Computed values

* tetragonal Ca₂Rh₄InGa₃ [P4̄m2], v_Ga[0] (5-fold site), 30-atom cell: r2SCAN+SOC N(E) within ~0.4 eV of EF 0.460 states/eV per atom
* Pt5SnP [P4/mmm], neutral Pt vacancy (12-fold site), 28-atom cell: rev-vdW-DF2 N(E) within ~0.4 eV of EF 0.344 states/eV per atom
* triclinic CuNb₂S₅O [P1]: hybrid DFT (HSE06) N(E) within ~0.4 eV of EF 0.189 states/eV per atom, formation energy referenced to the P1̄ phases of CuNb₂O₆ and CuNb₂S₆ 35.22 meV per atom
* Ge4Si5C3 [P3m1], Sb substituting for Ge (site 1 of 4), 1 in 12: r2SCAN+SOC N(E) within ~0.4 eV of EF 0.116 states/eV per atom
* TaWS4 [P1]: DFT (r2SCAN) N(E) within ~0.4 eV of EF 0.398 states/eV per atom
* orthorhombic Zr₃PdPt₂Zn₃In₃ [Imm2], at 5 GPa: optB88-vdW N(E) within ~0.4 eV of EF 0.364 states/eV per atom
* tetragonal HfPt₅Al [P4/mmm]: TASK N(E) within ~0.4 eV of EF 0.298 states/eV per atom
* orthorhombic Ba₄Y₄SbAs₃ [Amm2]: DFT-PBEsol N(E) within ~0.4 eV of EF 1.040 states/eV per atom, formation energy referenced to the I4/mmm phases of BaYAs and BaYSb 9.255 meV per atom
* monoclinic Ba₂IrCuS₄O₂ [C2/m]: DFT (LDA) (remark: doubtful) N(E) within ~0.4 eV of EF 0.692 states/eV per atom
* orthorhombic HfZr₃SiC₂ [Cmcm]: hybrid DFT (HSE06) N(E) within ~0.4 eV of EF 0.339 states/eV per atom
* tetragonal W₃TaSi₈ [P4/mmm]: DFT-PBEsol N(E) within ~0.4 eV of EF 0.183 states/eV per atom, Voigt–Reuss–Hill shear modulus 184.4 GPa, E_Hill 433.3 GPa, C11 384.8 GPa, C12 150.9 GPa, C13 102.2 GPa
* hexagonal RuIr₃ [P6₃/mmc], Co_Ru, 1 in 6: DFT-PBEsol N(E) within ~0.4 eV of EF 1.094 states/eV per atom, spin polarization near the Fermi level -1.61 %, net magnetic moment of the simulation cell (spin only) 2.093 Bohr magnetons, largest single-site spin moment (m_max) 1.560 Bohr magnetons
* trigonal RbNaHgF₆ [P312], Fᵢ[0], 27-atom cell: DFT (r2SCAN) (remark: doubtful: the average over energy may be far from the value at the Fermi level itself, and can even change the other way) N(E) within ~0.4 eV of EF 0.468 states/eV per atom
* rhombohedral ordered Ta₁.₅Nb₁.₅Te [R3̄], 2 + 2 superlattice: N12 N(E) within ~0.4 eV of EF 0.524 states/eV per atom
* tetragonal Ti₄Ag₃AuCd₈ [I4/mmm]: DFT-PBEsol N(E) within ~0.4 eV of EF 0.894 states/eV per atom, spin polarization near the Fermi level 6.55 %, largest single-site spin moment (m_max) 0.856 Bohr magnetons
* CuAl2-type Ta2Ni [I4/mcm]: hybrid DFT (HSE06) N(E) within ~0.4 eV of EF 0.660 states/eV per atom